Computed values

Task: estimate the HSE06 result for Rb$_2$O$_6$IBr (R3m) (remark: doubtful: it includes the strain energy of another functional's geometry).
Answer: ΔH$_{mix}$ relative to RbO$_3$Br (R3m) and RbO$_3$I (R3m) 7.002 meV/atom

Task: estimate the PBE result for AlBNP (P3m1) (-1.5% strain applied along the [1$\bar{1}$00] axis).
Answer: frequency of the lowest Γ-point optical mode (negative values denote imaginary frequencies) 183.8 1/cm

Task: estimate the r2SCAN result for Tb2MgPd (P4/mmm).
Answer: E$_{form}$ -0.51 eV/atom

Task: estimate the the RPA on formation and cohesion (on PBEsol's orbitals) result for ScRhAs (Pnma) (remark: from grey As).
Answer: formation energy in the random phase approximation -1.16 eV/atom

Q: What does r²SCAN+rVV10 give for a (0001)-oriented surface of CsPd$_3$Te$_2$ (R$\bar{3}$m)?
A: The work function is 3.08 eV.

Task: estimate the r2SCAN result for Lu$_4$AgCu$_3$O$_{12}$ (Pm).
Answer: calculated band gap E$_g$ 1.11 eV

Task: estimate the PBEsol result for TaV$_3$O$_8$ (Amm2) (uniaxial [010] strain of +1%, laterally clamped).
Answer: net magnetic moment μ 0.33 μ_B/atom

Q: What does PBE give for YSc$_6$InN$_8$ (C2/m) (external pressure of 3 GPa)?
A: The calculated band gap E$_g$ is 0.43 eV.

Task: estimate the r2SCAN result for Mn2TlSbTe (P4mm).
Answer: current spin polarization along the optimal direction 0.0 %, largest altermagnetic band splitting 0.00 eV, avg. altermagnetic splitting ΔE$_{avg}$ 0.000 eV and energy of the lowest non-altermagnetic order relative to the lowest altermagnetic order -1.7 meV per magnetic atom

Task: estimate the r2SCAN result for Ba5H2S2I4 (Cmcm).
Answer: mean atomic volume 36.7 A^3/atom

Task: estimate the LDA result for NaGaTe2 (I-42d).
Answer: CBM effective mass 0.18 m_e

Task: estimate the anisotropic Eliashberg theory in PBEsol result for La$_2$Th (I4/mmm).
Answer: superconducting transition temperature from anisotropic Eliashberg theory 2.6 K

Task: estimate the LDA result for 3R-AgInO$_2$.
Answer: calculated band gap E$_g$ 0.28 eV
As measured, it has a band gap of 2.0 eV.

Q: What does r²SCAN+U give for Na$_2$Ni$_3$O$_6$ (Cm)?
A: The mean atomic volume is 10.4 A^3/atom.

Task: estimate the r2SCAN result for Sr$_4$Au$_3$ (I$\bar{4}$3d).
Answer: smallest eigenvalue of the plasma frequency tensor 3.01 eV, flat-surface solar absorptance 34 %, Q$_{LSP}$ (−ε′/ε″) at 633 nm 0.98, reflectance (633 nm) 70 %, T$_{vis}$ (daylight, 10 nm thick film) 45 % and polarization-dependent reflectance difference (633 nm) 0 points

Task: estimate the RPBE result for Li3(N3)Cl2 (C2/m) (compare: mixture).
Answer: V$_{RPBE}$ 15.64 A^3/atom and RPBE formation energy -0.867 eV/atom